{"formula": "Ga₂TeS₂", "sg": "I4₁md", "case": "F on the S site (FS)", "xc": "HSE06", "(+/−) transition level above the valence band [eV]": 1.62, "(+/−) transition level below the conduction band [eV]": 1.40}
{"formula": "TaF4", "sg": "I4/mmm", "case": "-1% biaxial strain in the (001) plane", "xc": "LDA", "minimum optical phonon frequency ω_min at the Γ point (imaginary modes negative) [cm-1]": 117.6}
{"formula": "P63/mmc MoTe2(0001) on P63/mmc SrAgP(10-10)", "xc": "r2SCAN+rVV10", "separation work [J/m^2]": 0.40, "shortest film–substrate distance [Å]": 2.88, "interface dipole potential [eV]": 0.44}
{"formula": "dicalcium stannide", "sg": "Pnma", "xc": "r2SCAN", "valence-band separation E_v1 − E_v2 [eV]": 0.59}